Computed values

formula; symmetry; functional; remark; result
Mo₆AlSi; No. 200; HSE03; -; "cell volume 117.1 Å³; number of atoms in the cell 8; volume per atom 14.64 Å³"
FeCo2Ga3; P4/mmm; DFT (r2SCAN); -; "unit cell volume (Z = 1) 72.24 Å³; volume per atom 12.04 Å³"
In2GaBN4; Pm; GFN1-xTB (tight binding); -; "volume of the unit cell 102.8 Å³; number of atoms in the cell 8; volume per atom 12.85 Å³"
UOsGa₅; No. 123; CHGNet 0.3.0 (machine-learned potential); -; volume of the conventional unit cell (Z = 1) 128.0 Å³
SnSi4C5; I-4m2; mBEEF; -; "cell volume V 225.2 Å³; number of formula units Z 2"
SrSiF₆; No. 148; hybrid DFT (HSE06); doubtful: it relaxed to a cell whose proportions differ from the given one's by over 8%; unit cell volume (hexagonal axes, Z = 3) 386.9 Å³
TcTe₃O₈; No. 206; DFT (r2SCAN); -; "unit cell volume (96 atoms) 1375 Å³; volume per atom 14.32 Å³"
Cu3Fe; Fm-3m; MACE-MPA-0 (machine-learned potential); -; "unit cell volume (16 atoms) 194.2 Å³; volume per atom 12.14 Å³"
GeSiN2O; Cc; DFT-PBEsol; -; volume of the unit cell (20 atoms) 257.9 Å³
YGa; No. 63; PET-OMat-S (machine-learned potential); -; "unit cell volume 192.8 Å³; number of atoms in the cell 8"
Y4P2Te3; P-43m; DFT (r2SCAN); -; unit-cell volume (Z = 1) 334.3 Å³
C14H15NO3S; P21; r2SCAN+rVV10; -; unit-cell volume (Z = 2) 652.8 Å³
MoWO5; I4mm; DFT-PBE; -; "cell volume 252.0 Å³; number of formula units Z 2; volume per atom 18.00 Å³"
Cs₂SnH₂F₄; No. 139; r2SCAN+rVV10; -; "conventional cell volume 363.2 Å³; number of formula units Z 2; volume per atom 20.18 Å³"
Rb₂Li₂SrP₂; No. 166; DFT-PBEsol; -; unit-cell volume (hexagonal axes, Z = 3) 677.1 Å³
CsRb₂Ag₃As₂; No. 166; hybrid DFT (HSE06); -; "unit cell volume (hexagonal axes, 24 atoms) 765.5 Å³; volume per atom 31.90 Å³"
Al₃PSb₂; No. 119; DFT (LDA); -; "unit cell volume (12 atoms) 304.0 Å³; volume per atom 25.34 Å³"
In4Ga4Se6TeS; Amm2; DFT-PBEsol; -; "unit cell volume 793.2 Å³; number of formula units Z 2"
ZrPt₇; No. 225; MACE-MPA-0 (machine-learned potential); -; unit cell volume (Z = 4) 520.8 Å³
ThNI; Pmmn; vdW-DF-cx; -; "volume of the unit cell 178.6 Å³; number of formula units Z 2"
PbGa; No. 119; optB86b-vdW; -; volume of the conventional unit cell (Z = 2) 103.2 Å³
HfZr₄TaN₆; No. 156; r2SCAN+SOC; -; cell volume (Z = 1) 140.3 Å³
Ba₂VOF₆; No. 9; r2SCAN+U; -; cell volume (Z = 4) 610.4 Å³
NaAl(AsO4)F; C2/c; r2SCAN+rVV10; -; "unit cell volume 349.4 Å³; number of atoms in the cell 32"